Computed values

HSE06 with spin–orbit coupling predicts that n-type conduction in RbSrPO4 (rubidium strontium phosphate) (Pnma, orthorhombic) has a highest power factor over relaxation time (300 K) of 2.8 ×10¹⁰ W/(m K² s), a highest power factor over relaxation time (600 K) of 7.6 ×10¹⁰ W/(m K² s) and a highest power factor over relaxation time (900 K) of 14 ×10¹⁰ W/(m K² s).
r2SCAN with spin–orbit coupling predicts that n-type conduction in Hg(NO3)I (mercury(II) iodide nitrate) (Pnma, orthorhombic) has a highest power factor over relaxation time (300 K) of 9.3 ×10¹⁰ W/(m K² s), a highest power factor over relaxation time (600 K) of 19 ×10¹⁰ W/(m K² s) and a highest power factor over relaxation time (900 K) of 25 ×10¹⁰ W/(m K² s).
r2SCAN with spin–orbit coupling predicts that p-type transport in half-Heusler ScPdSb (remark: The undoped crystal's own electrons and holes change the coefficient by 10 μV/K or more up to 10¹⁸ per cm³ at 300 K, up to 10¹⁹ at 600 K and up to 10²⁰ at 900 K, and the second set's often at heavier doping and lower temperature too. Those values hang on the gap, and on giving electrons and holes the same relaxation time. HSE06 gives these bands a gap of 0.40 eV) has a highest power factor over relaxation time (300 K) of 6.5 ×10¹⁰ W/(m K² s), a highest power factor over relaxation time (600 K) of 22 ×10¹⁰ W/(m K² s) and a highest power factor over relaxation time (900 K) of 43 ×10¹⁰ W/(m K² s).
r2SCAN with spin–orbit coupling gives n-type conduction in Ag2HgGeTe4 (I-4, tetragonal) (remark: The undoped crystal's own electrons and holes change the coefficient by 10 μV/K or more up to 10¹⁸ per cm³ at 300 K, up to 10¹⁹ at 600 K and up to 10²⁰ at 900 K, and the second set's often at heavier doping and lower temperature too. Those values hang on the gap, and on giving electrons and holes the same relaxation time. r2SCAN usually makes a gap too narrow. HSE06 gives these bands a gap of 0.33 eV) a highest power factor over relaxation time (300 K) of 3.8 ×10¹⁰ W/(m K² s), a highest power factor over relaxation time (600 K) of 13 ×10¹⁰ W/(m K² s) and a highest power factor over relaxation time (900 K) of 24 ×10¹⁰ W/(m K² s).
HSE06 with spin–orbit coupling predicts that n-type conduction in YZnF5 (C2/c, monoclinic) has a highest power factor over relaxation time (300 K) of 3.2 ×10¹⁰ W/(m K² s), a highest power factor over relaxation time (600 K) of 8.8 ×10¹⁰ W/(m K² s) and a highest power factor over relaxation time (900 K) of 16 ×10¹⁰ W/(m K² s).
HSE06 with spin–orbit coupling predicts that holes in SrScSi4N7 (P63mc) has a highest power factor over relaxation time (300 K) of 21 ×10¹⁰ W/(m K² s), a highest power factor over relaxation time (600 K) of 32 ×10¹⁰ W/(m K² s) and a highest power factor over relaxation time (900 K) of 40 ×10¹⁰ W/(m K² s).
r2SCAN with spin–orbit coupling predicts that p-type transport in HfZrO4 (HZO) (I41md, tetragonal) has a highest power factor over relaxation time (300 K) of 5.8 ×10¹⁰ W/(m K² s), a highest power factor over relaxation time (600 K) of 16 ×10¹⁰ W/(m K² s) and a highest power factor over relaxation time (900 K) of 31 ×10¹⁰ W/(m K² s).
HSE06 with spin–orbit coupling gives n-type conduction in CdAlSbS (R3m, rhombohedral) a highest power factor over relaxation time (300 K) of 1.7 ×10¹⁰ W/(m K² s), a highest power factor over relaxation time (600 K) of 4.8 ×10¹⁰ W/(m K² s) and a highest power factor over relaxation time (900 K) of 8.6 ×10¹⁰ W/(m K² s).
r2SCAN with spin–orbit coupling gives p-type transport in HgCdSe2 (P3m1, trigonal) (remark: The undoped crystal's own electrons and holes change the coefficient by 10 μV/K or more up to 10¹⁹ per cm³ at 300 K, up to 10¹⁹ at 600 K and up to 10²⁰ at 900 K, and the second set's often at heavier doping and lower temperature too. Those values, of which some even have their sign reversed, hang on the gap, and on giving electrons and holes the same relaxation time. r2SCAN usually makes a gap too narrow. HSE06 gives these bands a gap of 0.47 eV) a highest power factor over relaxation time (with a coefficient of at least 100 microvolt per K, 300 K) of 5.0 ×10¹⁰ W/(m K² s) and a highest power factor over relaxation time (with a coefficient of at least 100 microvolt per K, 600 K) of 18 ×10¹⁰ W/(m K² s).
HSE06 with spin–orbit coupling predicts that electrons in Ag2HgSiSe4 (I-42m) has a highest power factor over relaxation time (with a coefficient of at least 100 microvolt per K, 600 K) of 3.7 ×10¹⁰ W/(m K² s) and a highest power factor over relaxation time (with a coefficient of at least 100 microvolt per K, 900 K) of 7.3 ×10¹⁰ W/(m K² s).
HSE06 with spin–orbit coupling predicts that n-type conduction in RhSbAs (P21/c, monoclinic) has a highest power factor over relaxation time (with a coefficient of at least 100 microvolt per K, 300 K) of 9.7 ×10¹⁰ W/(m K² s).
r2SCAN with spin–orbit coupling gives n-type conduction in SnO (tin monoxide) (Pbcm, orthorhombic) a highest power factor over relaxation time (300 K) of 14 ×10¹⁰ W/(m K² s), a highest power factor over relaxation time (600 K) of 44 ×10¹⁰ W/(m K² s) and a highest power factor over relaxation time (900 K) of 76 ×10¹⁰ W/(m K² s).
HSE06 with spin–orbit coupling gives p-type transport in ZrNiGe (Pnma, orthorhombic) a highest power factor over relaxation time (300 K) of 5.0 ×10¹⁰ W/(m K² s), a highest power factor over relaxation time (600 K) of 7.6 ×10¹⁰ W/(m K² s) and a highest power factor over relaxation time (900 K) of 4.4 ×10¹⁰ W/(m K² s).
HSE06 with spin–orbit coupling gives n-type conduction in BiSnBS4 (P21, monoclinic) a highest power factor over relaxation time (300 K) of 17 ×10¹⁰ W/(m K² s), a highest power factor over relaxation time (600 K) of 33 ×10¹⁰ W/(m K² s) and a highest power factor over relaxation time (900 K) of 40 ×10¹⁰ W/(m K² s).
r2SCAN with spin–orbit coupling predicts that n-type conduction in Cu2InGaS4 (I-42m, tetragonal) (remark: The undoped crystal's own electrons and holes change the coefficient by 10 μV/K or more up to 10¹⁸ per cm³ at 900 K, and the second set's often at heavier doping and lower temperature too. Those values hang on the gap, and on giving electrons and holes the same relaxation time. r2SCAN usually makes a gap too narrow. HSE06 gives these bands a gap of 1.42 eV) has a highest power factor over relaxation time (300 K) of 1.4 ×10¹⁰ W/(m K² s), a highest power factor over relaxation time (600 K) of 5.5 ×10¹⁰ W/(m K² s) and a highest power factor over relaxation time (900 K) of 14 ×10¹⁰ W/(m K² s).
r2SCAN with spin–orbit coupling predicts that n-type conduction in chalcopyrite BeSnAs2 (I-42d, tetragonal) (remark: The undoped crystal's own electrons and holes change the coefficient by 10 μV/K or more up to 10¹⁸ per cm³ at 900 K, and the second set's often at heavier doping and lower temperature too. Those values hang on the gap, and on giving electrons and holes the same relaxation time. r2SCAN usually makes a gap too narrow. HSE06 gives these bands a gap of 1.22 eV) has a highest power factor over relaxation time (300 K) of 15 ×10¹⁰ W/(m K² s), a highest power factor over relaxation time (600 K) of 54 ×10¹⁰ W/(m K² s) and a highest power factor over relaxation time (900 K) of 100 ×10¹⁰ W/(m K² s).